1. Zn2Tl2KF7 [I4/mmm]: r2SCAN volume of the unit cell 366.5 Å³, number of formula units Z 2
2. Cu3Au-type Ir3Nb: r2SCAN-L volume of the unit cell (4 atoms) 60.35 Å³, volume per atom 15.09 Å³
3. paramontroseite VO2: PBEsol volume of the unit cell (Z = 4) 125.0 Å³
4. As2O3 [P42/mcm]: r2SCAN volume of the unit cell 125.0 Å³, number of atoms in the cell 10
5. CsCl-type AgLi: PBE volume of the unit cell (Z = 1) 32.22 Å³
6. MoTiP2 [Imm2]: PBE volume of the unit cell 118.4 Å³, number of formula units Z 2
7. orthorhombic CaSiN2: r2SCAN volume of the unit cell (Z = 16) 770.6 Å³, volume per atom 12.04 Å³
8. GaPtCu2 [P4/mmm]: r2SCAN+rVV10 volume of the unit cell (4 atoms) 51.92 Å³, volume per atom 12.98 Å³
9. Cd3SeTe2 [Imm2]: PET-MAD-S 1.6+D3(BJ) (machine-learned potential) volume of the unit cell (12 atoms) 388.9 Å³, volume per atom 32.40 Å³
10. ordered Mg0.4Cd0.2Hg0.2Zn0.2S [Cm]: PBE0+SOC volume of the unit cell (20 atoms) 462.7 Å³
11. RuPdGe2 [P21]: MACE-MPA-0 (machine-learned potential) volume of the unit cell (8 atoms) 119.2 Å³
12. Ni6VNb [C2/m]: MACE-MPA-0 (machine-learned potential) volume of the unit cell 191.9 Å³, number of atoms in the cell 16
13. CsSiO6I [P312]: SevenNet-0 (machine-learned potential) volume of the unit cell 147.9 Å³, number of atoms in the cell 9
14. Ba12Sr6Ca [R-3]: r2SCAN volume of the unit cell (hexagonal axes) 3666 Å³, number of atoms in the cell 57
15. HgSrBr3 [R3c]: PET-MAD-S 1.6 (machine-learned potential) volume of the unit cell (hexagonal axes, 30 atoms) 1074 Å³
16. FeMnKS3 [C2221]: r2SCAN volume of the unit cell 572.9 Å³, number of atoms in the cell 24
17. Pb3STe2 [P-3m1]: PBE volume of the unit cell (6 atoms) 194.5 Å³
18. ScNa3Br6 [P-31c]: r2SCAN+rVV10 volume of the unit cell (Z = 2) 580.2 Å³
19. TlVF4 [P21/m]: r2SCAN+U volume of the unit cell 191.9 Å³, number of atoms in the cell 12
20. TaNb2CP2 [Cm]: SevenNet-l3i5 (machine-learned potential) volume of the unit cell (12 atoms) 176.5 Å³, volume per atom 14.71 Å³
21. rhombohedral TaAgO3 [R3c]: revPBE+D3 volume of the unit cell (hexagonal axes, 30 atoms) 367.2 Å³, volume per atom 12.24 Å³
22. Bi2PbSr4Rb2 [I4/mmm]: r2SCAN volume of the unit cell 839.2 Å³, number of atoms in the cell 18
23. CrScO4 [I41/amd]: r2SCAN volume of the unit cell (Z = 4) 277.9 Å³
24. InNiMg5 [P4/mmm]: N12 volume of the unit cell 139.6 Å³, number of atoms in the cell 7
25. Ti3Ta2NbV3Ru3 [Cmm2]: PET-OMat-S (machine-learned potential) volume of the unit cell 369.3 Å³, number of formula units Z 2
26. Al6VGaO12 [R3]: PBEsol volume of the unit cell (hexagonal axes) 534.1 Å³, number of formula units Z 3, volume per atom 8.901 Å³
27. WMgO4 [Cmcm]: vdW-DF-cx volume of the unit cell (Z = 4) 321.7 Å³
28. AgPt2Nb [P4/mmm]: r2SCAN volume of the unit cell (4 atoms) 65.65 Å³
29. Os9W [P63/mmc]: r2SCAN volume of the unit cell 567.6 Å³, number of atoms in the cell 40
30. SrTiPt2Ga2 [Imm2]: PBE volume of the unit cell 240.8 Å³, number of atoms in the cell 12
31. VPtNi [C2/c]: PBEsol volume of the unit cell (Z = 4) 151.8 Å³
32. rock salt GdN: LDA volume of the unit cell (8 atoms) 116.8 Å³